[HSE06] Zr2GeN in P6_3/mmc, No. 194: conventional cell volume (8 atoms) = 125.2 Å³
[GGA-PBEsol] Cs2AgBi in Cmcm: conventional cell volume (Z = 4) = 674.0 Å³